First-principles data

With r2SCAN meta-GGA, we obtain for Sr3Al2WO9 (space group P-3m1) a constant-volume heat capacity at 50 K of 39 J/(mol K), a constant-volume heat capacity at 100 K of 116 J/(mol K), a constant-volume heat capacity at 200 K of 225 J/(mol K), a constant-volume heat capacity at 298 K of 284 J/(mol K), a constant-volume heat capacity at 600 K of 345 J/(mol K) and a constant-volume heat capacity at 1000 K of 363 J/(mol K).

Calculations on orthorhombic SrCa(CO₃)₂ (space group Pmc2₁) with r2SCAN meta-GGA yield a constant-volume heat capacity at 50 K of 31 J/(mol K), a constant-volume heat capacity at 100 K of 85 J/(mol K), a constant-volume heat capacity at 200 K of 134 J/(mol K), a constant-volume heat capacity at 298 K of 161 J/(mol K), a constant-volume heat capacity at 600 K of 208 J/(mol K) and a constant-volume heat capacity at 1000 K of 231 J/(mol K).

Calculations on MnAs2O6 (space group P-31m) with r2SCAN+U yield a constant-volume heat capacity at 50 K of 15.3 J/(mol K), a constant-volume heat capacity at 100 K of 50.4 J/(mol K), a constant-volume heat capacity at 200 K of 113.4 J/(mol K), a constant-volume heat capacity at 298 K of 154.8 J/(mol K), a constant-volume heat capacity at 600 K of 201.6 J/(mol K) and a constant-volume heat capacity at 1000 K of 216.0 J/(mol K).

Calculations on monoclinic YSbSe₃ (space group P2₁/m) with r2SCAN+rVV10 yield a constant-volume heat capacity at 50 K of 51.0 J/(mol K), a constant-volume heat capacity at 100 K of 93.5 J/(mol K), a constant-volume heat capacity at 200 K of 115.5 J/(mol K), a constant-volume heat capacity at 298 K of 120.5 J/(mol K), a constant-volume heat capacity at 600 K of 123.5 J/(mol K) and a constant-volume heat capacity at 1000 K of 124.5 J/(mol K).

With r2SCAN meta-GGA, we obtain for trigonal BaIr₂O₆ (space group P3̄1m) a constant-volume heat capacity at 50 K of 40.5 J/(mol K), a constant-volume heat capacity at 100 K of 79.2 J/(mol K), a constant-volume heat capacity at 200 K of 137.7 J/(mol K), a constant-volume heat capacity at 298 K of 171.9 J/(mol K), a constant-volume heat capacity at 600 K of 208.8 J/(mol K) and a constant-volume heat capacity at 1000 K of 218.7 J/(mol K).

With r2SCAN+rVV10, we obtain for CdI2-type HfSe₂ a constant-volume heat capacity at 50 K of 26.4 J/(mol K), a constant-volume heat capacity at 100 K of 52.8 J/(mol K), a constant-volume heat capacity at 200 K of 68.1 J/(mol K), a constant-volume heat capacity at 298 K of 71.7 J/(mol K), a constant-volume heat capacity at 600 K of 74.1 J/(mol K) and a constant-volume heat capacity at 1000 K of 74.4 J/(mol K).

With r2SCAN+U, we obtain for O3-LiCrO₂ a constant-volume heat capacity at 50 K of 3.2 J/(mol K), a constant-volume heat capacity at 100 K of 18.0 J/(mol K), a constant-volume heat capacity at 200 K of 53.2 J/(mol K), a constant-volume heat capacity at 298 K of 72.8 J/(mol K), a constant-volume heat capacity at 600 K of 91.6 J/(mol K) and a constant-volume heat capacity at 1000 K of 96.8 J/(mol K).

With r2SCAN+rVV10, we obtain for sulphotsumoite (Bi₃Te₂S) a constant-volume heat capacity at 50 K of 87.0 J/(mol K), a constant-volume heat capacity at 100 K of 126.0 J/(mol K), a constant-volume heat capacity at 200 K of 142.8 J/(mol K), a constant-volume heat capacity at 298 K of 146.4 J/(mol K), a constant-volume heat capacity at 600 K of 148.8 J/(mol K) and a constant-volume heat capacity at 1000 K of 149.4 J/(mol K).

With r2SCAN+rVV10, we obtain for monoclinic NdSe₂ (space group P2₁/c) a constant-volume heat capacity at 50 K of 29.7 J/(mol K), a constant-volume heat capacity at 100 K of 56.1 J/(mol K), a constant-volume heat capacity at 200 K of 69.3 J/(mol K), a constant-volume heat capacity at 298 K of 72.3 J/(mol K), a constant-volume heat capacity at 600 K of 74.1 J/(mol K) and a constant-volume heat capacity at 1000 K of 74.7 J/(mol K).

Calculations on cubic Cr₄Al₁₃Si₄ (space group F4̄3m) with r2SCAN meta-GGA yield a constant-volume heat capacity at 50 K of 46 J/(mol K), a constant-volume heat capacity at 100 K of 200 J/(mol K), a constant-volume heat capacity at 200 K of 382 J/(mol K), a constant-volume heat capacity at 298 K of 449 J/(mol K), a constant-volume heat capacity at 600 K of 504 J/(mol K) and a constant-volume heat capacity at 1000 K of 517 J/(mol K).

Calculations on Mo6Ni6C (space group Fd-3m) with r2SCAN meta-GGA yield a constant-volume heat capacity at 50 K of 51 J/(mol K), a constant-volume heat capacity at 100 K of 160 J/(mol K), a constant-volume heat capacity at 200 K of 256 J/(mol K), a constant-volume heat capacity at 298 K of 289 J/(mol K), a constant-volume heat capacity at 600 K of 315 J/(mol K) and a constant-volume heat capacity at 1000 K of 321 J/(mol K).

Calculations on CeH2CP2O6 (space group C2/m) with r2SCAN+U yield a constant-volume heat capacity at 50 K of 28 J/(mol K), a constant-volume heat capacity at 100 K of 71 J/(mol K), a constant-volume heat capacity at 200 K of 131 J/(mol K), a constant-volume heat capacity at 298 K of 172 J/(mol K), a constant-volume heat capacity at 600 K of 236 J/(mol K) and a constant-volume heat capacity at 1000 K of 268 J/(mol K).

With r2SCAN meta-GGA, we obtain for trigonal SrHfWO₆ (space group P3̄1c) a constant-volume heat capacity at 50 K of 38.7 J/(mol K), a constant-volume heat capacity at 100 K of 80.1 J/(mol K), a constant-volume heat capacity at 200 K of 136.8 J/(mol K), a constant-volume heat capacity at 298 K of 171.0 J/(mol K), a constant-volume heat capacity at 600 K of 207.0 J/(mol K) and a constant-volume heat capacity at 1000 K of 217.8 J/(mol K).

Calculations on MgIn2Se4 (space group R-3m) with r2SCAN+rVV10 yield a constant-volume heat capacity at 50 K of 65.1 J/(mol K), a constant-volume heat capacity at 100 K of 119.7 J/(mol K), a constant-volume heat capacity at 200 K of 156.8 J/(mol K), a constant-volume heat capacity at 298 K of 165.9 J/(mol K), a constant-volume heat capacity at 600 K of 172.2 J/(mol K) and a constant-volume heat capacity at 1000 K of 173.6 J/(mol K).

Calculations on hexagonal NaBaBi (space group P6̄2m) with r2SCAN+rVV10 yield a constant-volume heat capacity at 50 K of 43.8 J/(mol K), a constant-volume heat capacity at 100 K of 63.6 J/(mol K), a constant-volume heat capacity at 200 K of 71.7 J/(mol K), a constant-volume heat capacity at 298 K of 73.5 J/(mol K), a constant-volume heat capacity at 600 K of 74.4 J/(mol K) and a constant-volume heat capacity at 1000 K of 74.7 J/(mol K).

With r2SCAN meta-GGA, we obtain for cubic Hg₂Zn₂OF₆ (space group Fd3̄m) a constant-volume heat capacity at 50 K of 64 J/(mol K), a constant-volume heat capacity at 100 K of 136 J/(mol K), a constant-volume heat capacity at 200 K of 212 J/(mol K), a constant-volume heat capacity at 298 K of 242 J/(mol K), a constant-volume heat capacity at 600 K of 265 J/(mol K) and a constant-volume heat capacity at 1000 K of 271 J/(mol K).